Simulation summary

r2SCAN shifted to the HSE06 gap run on V2MnS4 (space group C2/m) finished: calculated onset above band gap = 0.41 eV, onset of direct absorption at 10 per μm = 1.90 eV, direct absorption at 589 nm = 15 per μm, efficiency of an ideal solar cell 0.5 μm thick by direct absorption = 20.8 %
r2SCAN+rVV10 shifted to the HSE06 gap run on CuKRb4Sb2 (space group R-3m) finished: calculated onset above band gap = 0.70 eV, onset of direct absorption at 10 per μm = 2.27 eV, direct absorption at 589 nm = 2.5 per μm, efficiency of an ideal solar cell 0.5 μm thick by direct absorption = 15.8 %
r2SCAN shifted to the HSE06 gap run on Sr11Os4O24 (space group C2/c) finished: calculated onset above band gap = 0.05 eV, onset of direct absorption at 10 per μm = 1.50 eV, direct absorption at 589 nm = 2.3 per μm, efficiency of an ideal solar cell 0.5 μm thick by direct absorption = 30.5 %
r2SCAN+rVV10 shifted to the HSE06 gap run on K2CaMgP2 (space group Ibam) finished: calculated onset above band gap = 0.33 eV, onset of direct absorption at 10 per μm = 3.06 eV, direct absorption at 589 nm = 0.00 per μm, efficiency of an ideal solar cell 0.5 μm thick by direct absorption = 8.4 %
r2SCAN shifted to the HSE06 gap run on Ba2PdIrO6 (space group I4/m) finished: calculated onset above band gap = 0.36 eV, onset of direct absorption at 10 per μm = 1.65 eV, direct absorption at 589 nm = 46 per μm, efficiency of an ideal solar cell 0.5 μm thick by direct absorption = 24.8 %
r2SCAN shifted to the HSE06 gap run on Ag2PdGaF6 (space group P-1) finished: calculated onset above band gap = 0.30 eV, onset of direct absorption at 10 per μm = 3.18 eV, direct absorption at 589 nm = 0.00 per μm, efficiency of an ideal solar cell 0.5 μm thick by direct absorption = 10.9 %
r2SCAN shifted to the HSE06 gap + SOC run on Bi4Al2Ba3 (space group C2/c) finished: calculated onset above band gap = 0.05 eV, onset of direct absorption at 10 per μm = 1.19 eV, direct absorption at 589 nm = 34 per μm, efficiency of an ideal solar cell 0.5 μm thick by direct absorption = 6.9 %
r2SCAN shifted to the HSE06 gap run on CdGa4As4Se (space group R3m) finished: calculated onset above band gap = 0.11 eV, onset of direct absorption at 10 per μm = 2.46 eV, direct absorption at 589 nm = 6.1 per μm, efficiency of an ideal solar cell 0.5 μm thick by direct absorption = 29.4 %
r2SCAN+rVV10 shifted to the HSE06 gap run on SnTe2S6 (space group C2/m) finished: calculated onset above band gap = 0.29 eV, onset of direct absorption at 10 per μm = 2.15 eV, direct absorption at 589 nm = 7.5 per μm, efficiency of an ideal solar cell 0.5 μm thick by direct absorption = 23.9 %
r2SCAN shifted to the HSE06 gap run on Ru2CaSr3O9 (space group P2_1/c) finished: calculated onset above band gap = 0.15 eV, onset of direct absorption at 10 per μm = 2.99 eV, direct absorption at 589 nm = 0.00 per μm, efficiency of an ideal solar cell 0.5 μm thick by direct absorption = 7.5 %
r2SCAN shifted to the HSE06 gap run on Nb3InLiCl9 (space group P-1) finished: calculated onset above band gap = 0.05 eV, onset of direct absorption at 10 per μm = 1.50 eV, direct absorption at 589 nm = 0.00 per μm, efficiency of an ideal solar cell 0.5 μm thick by direct absorption = 19.2 %
r2SCAN+rVV10 shifted to the HSE06 gap run on PTeS3 (space group P2_1/c) finished: calculated onset above band gap = 0.18 eV, onset of direct absorption at 10 per μm = 2.70 eV, direct absorption at 589 nm = 6.2 per μm, efficiency of an ideal solar cell 0.5 μm thick by direct absorption = 21.6 %
r2SCAN shifted to the HSE06 gap run on SnCdCs2F6 (space group P4/mmm) finished: calculated onset above band gap = 1.35 eV, onset of direct absorption at 10 per μm = 3.51 eV, direct absorption at 589 nm = 0.00 per μm, efficiency of an ideal solar cell 0.5 μm thick by direct absorption = 1.2 %
r2SCAN shifted to the HSE06 gap run on MnN (space group P-1) finished: calculated onset above band gap = 0.27 eV, onset of direct absorption at 10 per μm = 2.07 eV, direct absorption at 589 nm = 13 per μm, efficiency of an ideal solar cell 0.5 μm thick by direct absorption = 20.7 %
r2SCAN+rVV10 shifted to the HSE06 gap run on InAgBa2Te5 (space group Cmc2_1) finished: calculated onset above band gap = 0.32 eV, onset of direct absorption at 10 per μm = 1.77 eV, direct absorption at 589 nm = 17 per μm, efficiency of an ideal solar cell 0.5 μm thick by direct absorption = 23.5 %
r2SCAN shifted to the HSE06 gap run on IrSrSbO6 (space group P-31c) finished: calculated onset above band gap = 0.13 eV, onset of direct absorption at 10 per μm = 1.52 eV, efficiency of an ideal solar cell 0.5 μm thick by direct absorption = 26.1 %
r2SCAN+rVV10 shifted to the HSE06 gap run on CuCs2Br7 (space group I4/mmm) finished: calculated onset above band gap = 0.01 eV, onset of direct absorption at 10 per μm = 1.22 eV, efficiency of an ideal solar cell 0.5 μm thick by direct absorption = 32.9 %
r2SCAN+rVV10 shifted to the HSE06 gap run on GaSr3P3 (space group Pnma) finished: calculated onset above band gap = 0.34 eV, onset of direct absorption at 10 per μm = 2.68 eV, direct absorption at 589 nm = 5.5 per μm, efficiency of an ideal solar cell 0.5 μm thick by direct absorption = 24.4 %
r2SCAN shifted to the HSE06 gap run on SrAgP (space group I41md) finished: calculated onset above band gap = 0.41 eV, onset of direct absorption at 10 per μm = 1.96 eV, direct absorption at 589 nm = 15 per μm, efficiency of an ideal solar cell 0.5 μm thick by direct absorption = 13.4 %
r2SCAN shifted to the HSE06 gap run on PuCuPbS3 (space group P2_1/m) finished: calculated onset above band gap = 0.07 eV, onset of direct absorption at 10 per μm = 2.30 eV, direct absorption at 589 nm = 6.0 per μm, efficiency of an ideal solar cell 0.5 μm thick by direct absorption = 22.9 %
r2SCAN+rVV10 shifted to the HSE06 gap run on Ta3SBr6Cl (space group P3m1) finished: calculated onset above band gap = 0.00 eV, onset of direct absorption at 10 per μm = 1.84 eV, direct absorption at 589 nm = 5.9 per μm, efficiency of an ideal solar cell 0.5 μm thick by direct absorption = 30.0 %
r2SCAN+rVV10 shifted to the HSE06 gap run on PaAg2Rb2Se4 (space group C2/m) finished: calculated onset above band gap = 0.95 eV, onset of direct absorption at 10 per μm = 3.76 eV, direct absorption at 589 nm = 0.57 per μm, efficiency of an ideal solar cell 0.5 μm thick by direct absorption = 10.0 %
r2SCAN+rVV10 shifted to the HSE06 gap run on C12H14BiBr5N2 (space group P21) finished: calculated onset above band gap = 0.25 eV, onset of direct absorption at 10 per μm = 2.58 eV, direct absorption at 589 nm = 0.00 per μm, efficiency of an ideal solar cell 0.5 μm thick by direct absorption = 12.2 %
r2SCAN+rVV10 shifted to the HSE06 gap run on Ga2PoSe2 (space group I4_1md) finished: calculated onset above band gap = 0.17 eV, onset of direct absorption at 10 per μm = 2.59 eV, direct absorption at 589 nm = 0.00 per μm, efficiency of an ideal solar cell 0.5 μm thick by direct absorption = 15.0 %